Calculated properties

* cubic Ba₂HfWO₆ [Fm-3m]: r2SCAN volume 13.9 Å³ per atom